Within r²SCAN, CaSnSe₂ in R-3m is found to have a unit cell volume (hexagonal axes, 12 atoms) of 326.2 Å³.
Within LDA, ordered Sn₀.₅Ge₀.₅O₂ in Cmmm is found to have a volume of the unit cell (12 atoms) of 126.2 Å³.
Within vdW-DF2, bcc Nb is found to have a conventional cell volume (2 atoms) of 38.50 Å³ and a volume per atom of 19.25 Å³.
VMoCoAgZnSi in P-1 was studied in r²SCAN, where its volume of the unit cell equals 648.0 Å³ and its number of formula units Z equals 8.
Within SevenNet-0 (machine-learned potential), O3-type NaCoO₂ is found to have a cell volume V (hexagonal axes) of 115.2 Å³ and a number of atoms in the cell of 12.
LaScSe₂ in P4/mmm was studied in PET-OMat-S (machine-learned potential), where its volume of the unit cell (4 atoms) equals 100.9 Å³.
Ta4Ru2N3 in C2/m was studied in MACE-MPA-0 (machine-learned potential), where its unit cell volume (Z = 2) equals 228.6 Å³.
Within PBEsol, KEuPdO₃ in C2/m is found to have a cell volume V of 359.0 Å³ and a number of atoms in the cell of 24.
LaEuMn₂O₆ in P4/mmm was studied in PBEsol, where its unit cell volume (10 atoms) equals 111.2 Å³.
CsPbGaCl6 in P312 was studied in LDA, where its unit cell volume equals 289.0 Å³ and its number of atoms in the cell equals 9.
Within r²SCAN, LaAlGe in P-6m2 is found to have a volume of the conventional unit cell of 70.90 Å³, a number of atoms in the cell of 3 and a volume per atom of 23.63 Å³.
Ac₂MgGeO₆ in R-3 was studied in SCAN, where its cell volume (hexagonal axes, 30 atoms) equals 366.0 Å³ and its volume per atom equals 12.20 Å³.
Within MACE-MPA-0 (machine-learned potential), ordered Sr₀.₇₅Ca₀.₂₅O in P-43m is found to have a conventional cell volume (8 atoms) of 172.5 Å³.
Within LDA, GaAl₃P₄ in Cc is found to have a volume of the conventional unit cell of 642.9 Å³ and a number of formula units Z of 4.
MoO2 in R3m was studied in r²SCAN+D3(BJ), where its unit-cell volume (hexagonal axes) equals 101.1 Å³ and its number of atoms in the cell equals 9.
Si₂Ge₃ in C2/m was studied in r²SCAN, where its cell volume equals 432.6 Å³ and its number of formula units Z equals 4.
Y₂InGaAl₂N₆ in P1 was studied in r²SCAN, where its unit-cell volume equals 162.4 Å³ and its number of formula units Z equals 1.
CaLa₂SnO₆ in R-3 was studied in r²SCAN, where its volume of the conventional unit cell (hexagonal axes) equals 434.4 Å³ and its number of formula units Z equals 3.
SrTcGe in P4/nmm was studied in r²SCAN, where its unit cell volume (Z = 4) equals 300.6 Å³ and its volume per atom equals 25.05 Å³.
Within AM05, VHg in Pm-3m (remark: not the ground state; doubtful) is found to have a cell volume V of 33.21 Å³ and a number of atoms in the cell of 2.
bcc Fe in Im-3m was studied in r²SCAN, where its unit cell volume (2 atoms) equals 23.48 Å³.
Ti2HfCN2 in P3m1 was studied in SevenNet-l3i5 (machine-learned potential), where its unit cell volume equals 63.66 Å³, its number of atoms in the cell equals 6 and its volume per atom equals 10.61 Å³.
Within GFN1-xTB (tight binding), AlB₅N₃P₃ in Amm2 (remark: doubtful: it relaxed to a cell whose proportions differ from the given one's by over 8%) is found to have a unit-cell volume (Z = 2) of 317.3 Å³.
Sc2MnFeAu8 in I4/mmm was studied in r²SCAN, where its volume of the conventional unit cell equals 418.5 Å³ and its number of formula units Z equals 2.